DFT results

Task: estimate the r²SCAN shifted to the HSE06 gap result for EuCu<sub>2</sub>SiS<sub>4</sub> (I-42m, No. 121).
Answer: n<sub>o</sub>(589 nm) 2.71 and index of refraction along c at a wavelength of 589 nm 2.50

Task: estimate the r²SCAN shifted to the HSE06 gap result for LiCa<sub>2</sub>ScSe<sub>4</sub> (P2/m, No. 10).
Answer: refractive index (589 nm, 46° from c) 2.58, refractive index along the b axis at 589 nm 2.66 and refractive index at 589 nm for light polarized at 28° to a 2.76